Within r2SCAN, Pb₄Ho₃InO₁₄ (R3̄m) is found to have a theoretical density of 9.26 g/cm3.